Computed values

When Ca3In2As4 (C2/m) is calculated with HSE06, the unit-cell volume is 507.8 Å³ and the number of atoms in the cell is 18. We ran PBEsol on BiScO2S (P4mm) and found that its conventional cell volume (5 atoms) is 87.00 Å³. When ZrSiO4 (I41/amd) is calculated with PBEsol, the volume of the conventional unit cell (Z = 4) is 261.8 Å³ and the volume per atom is 10.91 Å³. We ran r²SCAN+rVV10 on In8Sb2AsP3 (Pm) and found that its unit cell volume (14 atoms) is 336.7 Å³. When Zr3Mo2N5 (R-3m) is calculated with SCAN, the conventional cell volume (hexagonal axes, 30 atoms) is 335.8 Å³ and the volume per atom is 11.19 Å³. When V2InSe2O10 (P1) is calculated with PBE+U, the unit cell volume (15 atoms) is 236.5 Å³. We ran r2SCAN on Sr3MgFe2O9 (P3m1) and found that its unit-cell volume (Z = 1) is 169.3 Å³. When LaThH8 (P4/mmm) is calculated with PBE, the cell volume V is 88.50 Å³ and the number of formula units Z is 1. When HfZrI8 (P2) is calculated with PBE+D3(BJ), the unit cell volume is 398.1 Å³, the number of atoms in the cell is 10 and the volume per atom is 39.81 Å³. We ran r2SCAN on tr3-calcium disilicide and found that its unit cell volume (hexagonal axes) is 202.0 Å³ and its number of atoms in the cell is 9. We ran LDA on CoFePt2Ni4 (Pmmm) and found that its volume of the unit cell is 91.88 Å³ and its number of formula units Z is 1. We ran PET-OMat-S (machine-learned potential) on magnesium cyanamide (MgCN2) (R-3m) and found that its unit cell volume (hexagonal axes) is 134.4 Å³ and its number of formula units Z is 3.